Formula  Space group  Functional  Result
Ge4Si  C2/m  Tersoff (force field)  volume of the unit cell 441.5 Å³; number of atoms in the cell 20
Al2RuPd  Fm-3m  MS2  volume of the unit cell 216.7 Å³; number of formula units Z 4
intermetallic WTa₂Pt  P4/mmm  PBEsol  volume of the unit cell (4 atoms) 65.69 Å³
CoPtNiAl3  Amm2  PBEsol  volume of the unit cell 150.5 Å³; number of atoms in the cell 12; volume per atom 12.54 Å³
Sn₇S₆Se  R-3  PBEsol  volume of the unit cell (hexagonal axes, 42 atoms) 1009 Å³
Ra₂Hf₆N₉ (radium hafnium nitride)  P-1  r2SCAN  volume of the unit cell 516.8 Å³; number of atoms in the cell 34
Na₃TaO₄ (sodium tantalum oxide)  C2/m  PBEsol  volume of the unit cell 189.0 Å³; number of formula units Z 2
Mg₇ZnGe₄ (magnesium zinc germanide)  P-43m  SCAN  volume of the unit cell 249.9 Å³; number of formula units Z 1